{"compound": "Lu₃PS₃", "space_group": "Pm3̄m, No. 221", "method": "r²SCAN", "mass per unit volume [g/cm^3]": 6.87, "E_hull (compound itself excluded from the hull) [meV per atom]": 99, "cohesive energy [eV/atom]": 5.68}
{"compound": "Y3Tc", "space_group": "Pnma", "method": "PBEsol, quasi-harmonic to first order", "mean linear thermal expansivity at 300 K calculated with the PBEsol functional [×10⁻⁶ K⁻¹]": 8.7, "average linear thermal expansion coefficient from 300 to 1000 K calculated with PBEsol [×10⁻⁶ K⁻¹]": 9.1, "average Grüneisen parameter at 300 K (PBEsol)": 1.03, "isochoric thermal pressure coefficient at 300 K calculated with the PBEsol functional [MPa/K]": 1.63}
{"compound": "NaLi₂Sb", "space_group": "Fm3̄m, No. 225", "method": "r²SCAN+rVV10", "E_f [eV/atom]": -0.69}
{"compound": "Mg₃PbS₄", "space_group": "Pm3̄m, No. 221", "method": "PBEsol", "mass per unit volume [g/cm^3]": 4.239, "⟨dNN⟩ [Å]": 2.714, "lattice constant a [Å]": 5.428, "average bond length from Pb to its 6 closest atoms [Å]": 2.714, "average bond length from Mg to its 6 closest atoms [Å]": 2.714}